First-principles data

Crystal & Space group & System & Method & Remark & Result \\
\hline
tetragonal CoMn4Ta5 & P4/mmm, No. 123 & - & r2SCAN meta-GGA & - & elastic constant C11 462 GPa; elastic constant C12 136 GPa; elastic constant C13 144 GPa; elastic constant C33 441 GPa; elastic constant C44 99.4 GPa; elastic constant C66 104 GPa \\
rhombohedral NpCa2LiO6 & R3, No. 146 & - & r2SCAN meta-GGA & - & average Li Bader charge 0.92 e; average Ca Bader charge 1.61 e; average Np Bader charge 2.85 e; average O Bader charge -1.16 e \\
rhombohedral SmRbO2 & R-3m, No. 166 & N_O, growth conditions giving the lowest defect formation energy & r²SCAN with HSE06 band edges & - & formation energy at the VBM for charge state +2 0.15 eV; formation energy at the VBM for charge state +1 0.83 eV; formation energy at the VBM for charge state 0 2.29 eV; formation energy at the VBM for charge state -1 4.67 eV \\
rhombohedral OsCd3Na3O8 & R-3m, No. 166 & - & r2SCAN meta-GGA & - & N(E_F) with SOC 0.35 per eV per atom \\
NaSCN & Pnma & - & r2SCAN meta-GGA & - & elastic constant C44 4.3 GPa; elastic constant C55 11.6 GPa; elastic constant C66 7.5 GPa \\
In7As5Sb2 & I-4m2 & neutral As-on-Sb antisite, 28-atom cell, from the pure elements & DFT (PBEsol) & - & formation energy -0.3 eV \\
cubic CrGe (chromium monogermanide) & P2_13, No. 198 & +0.5% (001) biaxial strain & rev-vdW-DF2+SOC & - & net spin moment 0.5 μ_B/atom \\
non-crystalline O-Al-Hf (25 at.% Al and 12.5 at.% Hf, balance O) & - & Ge_Al, mean across sites & HSE06 hybrid DFT & this method failed its lab check; a learned potential made the glass & transition level ε(0/+) measured from the VBM 4.17 eV; transition level ε(0/+) measured down from the CBM 1.56 eV; transition level ε(-/0) measured from the VBM 3.21 eV; transition level ε(-/0) measured down from the CBM 2.53 eV; transition level ε(-/+) measured from the VBM 3.69 eV; transition level ε(-/+) measured down from the CBM 2.04 eV \\
monoclinic Mg2Si5N8 & Cc, No. 9 & - & r²SCAN+rVV10 & - & net spin moment 0.0 μ_B/atom \\
Ca3Zn4Al7 & C2/m & - & r2SCAN meta-GGA & - & Ca 3d partial density of states at the Fermi level per eV per Ca atom 0.40; Zn 3d partial density of states at the Fermi level per eV per Zn atom 0.012; Al 3p partial density of states at the Fermi level per eV per Al atom 0.32 \\
rhombohedral Bi6O8S & R-3, No. 148 & - & HSE06 hybrid DFT & - & calculated energy band gap 3.0 eV \\
triclinic C6H4AgN5 & P-1, No. 2 & conduction-band electrons & HSE06 with spin–orbit coupling & The electrons are so heavy that they may hop rather than move in bands, which the calculation assumes & peak τ-scaled power factor σS²/τ at 300 K 6.5 ×10¹⁰ W/(m K² s); peak τ-scaled power factor σS²/τ at 600 K 5.9 ×10¹⁰ W/(m K² s); peak τ-scaled power factor σS²/τ at 900 K 5.2 ×10¹⁰ W/(m K² s) \\
Cu3Au-type Cu3Pt & - & - & PET-OMAD-S (machine-learned potential) & - & mean atomic volume 12 Å3/atom \\
spinel V2MgO4 & - & ε_[001] = -0.8%, uniaxial & DFT (PBEsol) & not the ground state; without LO-TO splitting & maximum zone-center phonon frequency (no LO-TO splitting) 674 cm^-1 \\
rhombohedral Nb4SnBa6O18 & R-3m, No. 166 & F_O, Wyckoff position 18h (0.16, 0.84, 0.53) & r²SCAN with HSE06 band edges & further charges may be stable & number of unpaired electrons in the +1 charge state 0.00; number of unpaired electrons in the 0 charge state 1 \\
tetragonal Nb4Ti4Se3S & I4mm, No. 107 & - & r²SCAN+D3(BJ) & - & crystal density 6.449 g/cm³; average nearest-neighbor distance 2.604 Å; cell parameter a 4.724 Å; unit-cell parameter c 19.20 Å; average bond length from Se to its 5 closest atoms 2.617 Å; average bond length from S to its 5 closest atoms 2.512 Å \\